Compound	Case	Method	Remark	Result
amorphous Ta2O5	V_O, mean over sites	DFT-HSE06	this method missed its lab check; a learned potential made the glass; only 1 of 12 sites gave a value	vertical level above valence band (charge 0 to -1) 4.95 eV; vertical level below conduction band (charge 0 to -1) -0.10 eV
amorphous GeO2	Re_Ge, mean over sites	DFT-HSE06	this method missed its lab check; a learned potential made the glass	vertical level above valence band (charge +2 to +1) 3.44 eV; vertical level below conduction band (charge +2 to +1) 1.79 eV; vertical level above valence band (charge +1 to +2) 0.54 eV; vertical level below conduction band (charge +1 to +2) 4.68 eV; vertical level above valence band (charge +1 to 0) 4.96 eV; vertical level below conduction band (charge +1 to 0) 0.27 eV
amorphous HfSiO4	Bi_Hf, mean over sites	DFT-HSE06	this method missed its lab check; a learned potential made the glass	vertical level above valence band (charge +1 to 0) 4.12 eV; vertical level below conduction band (charge +1 to 0) 1.80 eV; vertical level above valence band (charge 0 to -1) 2.96 eV; vertical level below conduction band (charge 0 to -1) 3.00 eV; vertical level above valence band (charge -1 to 0) 0.13 eV; vertical level below conduction band (charge -1 to 0) 5.81 eV
amorphous TiO2	Na_i, mean over sites	DFT-HSE06	this method missed its lab check; a learned potential made the glass; only 1 of 6 sites gave a value	vertical level above valence band (charge 0 to +1) 2.64 eV; vertical level below conduction band (charge 0 to +1) 1.54 eV
amorphous La2O3	interstitial Ti, mean over sites	DFT-HSE06	this method missed its lab check; a learned potential made the glass; only 2 of 5 sites gave a value	vertical level above valence band (charge +2 to +3) 2.25 eV; vertical level below conduction band (charge +2 to +3) 2.53 eV
amorphous SnO2	Ti_Sn, mean over sites	DFT-HSE06	this method missed its lab check; a learned potential made the glass	vertical level above valence band (charge +1 to 0) 2.46 eV; vertical level below conduction band (charge +1 to 0) -0.15 eV